Simulation summary

triclinic BaAg<sub>2</sub>SnTe<sub>3</sub>S [P1, no. 1]
functional: r2SCAN+rVV10
S-site V<sub>zz</sub>: 11.5 ×10²¹ V/m²
S quadrupolar asymmetry parameter η<sub>Q</sub>: 0.69
magnitude of the S quadrupole coupling constant: 19.3 MHz
highest NQR transition frequency for S: 10.4 MHz

orthorhombic technetium phosphide TcP<sub>3</sub> [Pnma, no. 62], (0 1 0)-oriented surface, thickness t = 6.1 Å
functional: LDA
E<sub>vac</sub> − E<sub>F</sub>: 4.77 eV

CdAlRhO4 [P4122]
functional: r2SCAN
electron effective mass in the ab plane: 0.46 m_e
electron effective mass along the c axis: 0.41 m_e

rhombohedral calcium cobalt silicide CaCo<sub>3</sub>Si<sub>7</sub> [R-3c, no. 167]
functional: r2SCAN
distance between the nearest cobalt and silicon atoms: 2.31 angstrom
distance between the nearest calcium and cobalt atoms: 2.94 angstrom

orthorhombic strontium calcium aluminum oxide SrCaAl<sub>4</sub>O<sub>8</sub> [Imm2, no. 44], neutral Al<sub>i</sub> center, 42-atom supercell, elemental reference states
functional: PBEsol
defect formation energy: 3.93 eV

CrSnAsO6 [P42nm], at 300 K
functional: r2SCAN+U
50% thermal conductivity accumulation frequency at 100 nm grain size: 128 1/cm
90% thermal conductivity accumulation frequency at 100 nm grain size: 281 1/cm

monoclinic sodium lithium fluoride NaLi<sub>5</sub>F<sub>6</sub> [C2/m, no. 12]
functional: r2SCAN shifted to the HSE06 gap
refractive index in the long-wavelength limit: 1.37
optical permittivity ε<sub>opt</sub>: 1.88
589 nm refractive index: 1.38
Δn (long-wavelength limit): 0.001
Δn(589 nm): 0.001
ν<sub>d</sub>: 130

monoclinic nickel vanadium telluride NiVTe<sub>4</sub> [C2/m, no. 12]
functional: r2SCAN+rVV10
largest sphere-integrated spin magnetisation: 1.75 Bohr magnetons

orthorhombic tin telluride SnTe [Pnma, no. 62], Co<sub>Sn</sub> center, at the chemical potential limit most favorable to the defect
functional: r2SCAN+rVV10 with HSE06 band edges
formation energy (charge +1, Fermi level at VBM): 1.61 eV
formation energy (charge 0, Fermi level at VBM): 1.43 eV
formation energy (charge -1, Fermi level at VBM): 1.72 eV
formation energy (charge -2, Fermi level at VBM): 2.53 eV
formation energy (charge -3, Fermi level at VBM): 3.26 eV

monoclinic silver phosphide Ag<sub>3</sub>P<sub>11</sub> [Cm, no. 8], +2% isotropic strain within the (100) plane
functional: MN15-L
median optical transition energy E<sub>med</sub>: 4.558 eV

orthorhombic strontium tin selenide SrSn<sub>2</sub>Se<sub>4</sub> [Cmcm, no. 63]
functional: r2SCAN+rVV10
average partial charge on strontium by Bader partitioning: 1.53 e
average partial charge on tin by Bader partitioning: 1.15 e
average partial charge on selenium by Bader partitioning: -0.96 e

orthorhombic Te<sub>2</sub>SO<sub>7</sub>(010)/tetragonal FeF<sub>2</sub>(001) heterojunction
functional: r2SCAN+rVV10 with HSE06 band edges
valence band step from FeF<sub>2</sub> to Te<sub>2</sub>SO<sub>7</sub>: -2.60 eV
conduction band step from FeF<sub>2</sub> to Te<sub>2</sub>SO<sub>7</sub>: -1.49 eV

orthorhombic yttrium tungsten oxide YWO<sub>4</sub> [Cmmm, no. 65]
functional: r2SCAN+U
Y 4d orbital occupancy per atom: 1.1
Y 4d-band center vs. VBM (occupied states): -4.22 eV
W 5d orbital occupancy per atom: 3.2
W 5d-band center vs. VBM (occupied states): -4.43 eV
O 2p orbital occupancy per atom: 4.9
O 2p-band center vs. VBM (occupied states): -3.58 eV

3C-Ag(111) deposited on orthorhombic Ba<sub>2</sub>ZnBi<sub>2</sub>(010)
functional: r2SCAN+rVV10
remark: this method failed a lab check: work of separation
W<sub>sep</sub>: 1.04 J/m2

trigonal yttrium bismuth antimonide Y<sub>3</sub>BiSb<sub>2</sub> [P-3m1, no. 164]
functional: r2SCAN+rVV10
G: 39.5 GPa
Young's modulus of elasticity: 98.3 GPa
ν: 0.24
calculated density: 6.62 g/cm3
bulk modulus −V(∂P/∂V): 64.0 GPa
universal elastic anisotropy index: 1.1

UV2 [Fd-3m]
functional: HSE06
remark: without LO-TO splitting
top zone-centre optical mode: 321 1/cm

orthorhombic radium cadmium arsenide Ra<sub>2</sub>CdAs<sub>2</sub> [Cmc2<sub>1</sub>, no. 36]
functional: HSE06
calculated band gap E<sub>g</sub>: 0.73 eV

trigonal tantalum zinc nitride Ta<sub>2</sub>Zn<sub>4</sub>N [P3, no. 143]
functional: r2SCAN
calculated density: 10.95 g/cm3
signed distance to the hull of all other phases (positive above): 73 meV per atom
cohesion energy: 4.19 eV/atom
DOS at the Fermi level: 0.26 per eV per atom

rhombohedral magnesium scandium selenide MgScSe<sub>2</sub> [R-3m, no. 166]
functional: r2SCAN
reflectance at a wavelength of 450 nm: 19 %
reflectance at a wavelength of 550 nm: 13 %
reflectance at a wavelength of 633 nm: 10 %
reflectance at a wavelength of 650 nm: 11 %

triclinic NiIn(BO<sub>3</sub>)<sub>2</sub> [P-1, no. 2]
functional: r2SCAN+U
stiffness coefficient c<sub>11</sub>: 367 GPa
stiffness coefficient c<sub>12</sub>: 127 GPa
stiffness coefficient c<sub>13</sub>: 99.8 GPa
stiffness coefficient c<sub>22</sub>: 309 GPa
stiffness coefficient c<sub>23</sub>: 92.4 GPa
stiffness coefficient c<sub>33</sub>: 208 GPa

2H-AuAlO2 [P63/mmc]
functional: r2SCAN
∂E<sub>g</sub>/∂p: 8.4 meV/GPa
calculated band gap volume deformation potential: -1.60 eV
calculated direct-gap volume deformation potential a<sub>V</sub>: 3.31 eV
bulk modulus −V(∂P/∂V): 191 GPa

orthorhombic intermetallic Ti<sub>6</sub>MoCo<sub>5</sub> [Cmmm, no. 65], (0 1 0)-oriented surface, thickness t = 18.8 Å
functional: vdW-DF-C09
remark: doubtful: it includes the strain energy of another functional's geometry
surface energy: 2.55 J/m2

amorphous arsenic-tellurium-selenium (30 at.% As, 56 at.% Te and 14 at.% Se)
functional: r2SCAN with HSE06's shift
remark: a learned potential made the glass
n (λ = 1550 nm): 4.381

Nd2Hf2O7 [Fd-3m]
functional: r2SCAN
formation energy: -3.80 eV/atom